Computed values

According to PBEsol+DMFT, Ga3PdCa3Ge2 (space group P-62m) (biaxial ε_∥ = +1%, (0001) plane) has a γ_el of 7.281 mJ/(mol K²).
At the PBEsol+DMFT level, Zn4NiY (space group P-6m2) shows a γ_el of 8.184 mJ/(mol K²).
According to PBEsol+DMFT, Ag2Co5Ir (space group Amm2) has a γ_el of 322.48 mJ/(mol K²).
According to PBEsol+DMFT, Sn2Ni3Sb (space group Cmcm) has a γ_el of 7.182 mJ/(mol K²).
At the PBEsol+DMFT level, Fe3RuTa4 (space group P4/mmm) shows a γ_el of 74.896 mJ/(mol K²).
According to PBEsol+DMFT, the (010) surface of MgZrNi2 (space group Amm2) (6.7 Å film) has a γ_el of 10.732 mJ/(mol K²).
According to PBEsol+DMFT, MgCoGe (space group P4/nmm) (+0.75% biaxial strain in the (001) plane) has a γ_el of 6.225 mJ/(mol K²).
At the PBEsol+DMFT level, TlIrRuHf (space group F-43m) (with the lattice vectors of HfRuIrAl) shows a γ_el of 1.060 mJ/(mol K²).
At the PBEsol+DMFT level, Al3Co2 (space group I4/mmm) shows a γ_el of 19.010 mJ/(mol K²).
According to PBEsol+DMFT, the (101) face of Co3Rh2 (space group I4/mmm) (7.7-Å-thick slab) has a γ_el of 81.80 mJ/(mol K²).
According to PBEsol+DMFT, In3Ni8Ag (space group R3m) (with the lattice vectors of AgCu8In3) has a γ_el of 75.66 mJ/(mol K²).
At the PBEsol+DMFT level, D022 vanadium trialuminide (VAl3) shows a γ_el of 3.096 mJ/(mol K²).
According to PBEsol+DMFT, Al6CuTi (space group P4/mmm) has a γ_el of 11.192 mJ/(mol K²).
At the PBEsol+DMFT level, the (001) surface of MoSi2 (space group Pnma) (4.2 Å film) shows a γ_el of 3.111 mJ/(mol K²).
According to PBEsol+DMFT, Ti4CuMg3N8 (space group P1) has a γ_el of 2.46 mJ/(mol K²).
According to PBEsol+DMFT, ordered Ta1.5Nb1.5In (space group I4mm) has a γ_el of 5.780 mJ/(mol K²).